r²SCAN run on LaMgSi₂ in I4₁/amd finished: electric field gradient Vzz at La = -1.21 ×10²¹ V/m², electric field gradient asymmetry η at the lanthanum nucleus = 0.99, La quadrupolar coupling constant CQ (absolute value) = 6.02 MHz, highest-frequency La NQR line = 1.15 MHz, electric field gradient Vzz at Mg = 0.35 ×10²¹ V/m², electric field gradient asymmetry η at the magnesium nucleus = 0.53
r²SCAN + SOC run on CsCl-type RuSi in Pm-3m, electrons (remark: The undoped crystal's own electrons and holes change the coefficient by 10 μV/K or more up to 10²¹ per cm³ at 300 K, up to 10²¹ at 600 K and up to 10²¹ at 900 K, and the second set's often at heavier doping and lower temperature too. Those values hang on the overlap, and on giving electrons and holes the same relaxation time. HSE06 gives these bands no gap) finished: (PF/τ)_max (300 K) = 6.8 ×10¹⁰ W/(m K² s), (PF/τ)_max (600 K) = 9.0 ×10¹⁰ W/(m K² s), (PF/τ)_max (900 K) = 6.8 ×10¹⁰ W/(m K² s)